Calculated properties

| compound | space group | system | functional | highest power factor over relaxation time (300 K) [×10¹⁰ W/(m K² s)] | highest power factor over relaxation time (600 K) [×10¹⁰ W/(m K² s)] | highest power factor over relaxation time (900 K) [×10¹⁰ W/(m K² s)] |
|---|---|---|---|---|---|---|
| Be2(BO3)(OH)·H2O | P1 | electrons | HSE06 with spin–orbit coupling | 3.1 | 8.6 | 16 |